First-principles data

Compound & Space group & Case & Method & Result \\
\hline
Hf1 N3 Sc2 & P3̄m1 & - & r2SCAN & plasma energy (minimum over polarisation directions) 4.58 eV; intermediate principal plasma energy normalized to the largest 1; flat-surface absorptance averaged over the solar spectrum 38 %; daylight transmittance at a film thickness of 10 nm 95 %; plasmonic quality factor −ε_1/ε_2 at 633 nm 2.43; R at 633 nm 68 % \\
Bi1 In2 K2 Sb1 & P4/nmm & wavelength: 1550, thickness: 10 & PBEsol & plasma energy (minimum over polarisation directions) 0.77 eV; intermediate principal plasma energy normalized to the largest 1; R at 1550 nm 66 %; plasmonic quality factor −ε_1/ε_2 at 1550 nm 1.95; lightness L* 73; CIELAB red–green component 2 \\
Al1 N8 Si2 Ti4 & P6₃mc & - & r2SCAN & plasma energy (minimum over polarisation directions) 0.05 eV; intermediate principal plasma energy normalized to the largest 1; flat-surface absorptance averaged over the solar spectrum 49 %; daylight transmittance at a film thickness of 200 nm 10 %; plasmonic quality factor −ε_1/ε_2 at 555 nm 0.00; R at 555 nm 8 % \\